| compound | symmetry | theory | unit cell volume (28 atoms) [Å³] |
|---|---|---|---|
| AgNiPS4 | P21/c | r2SCAN+rVV10 | 545.7 |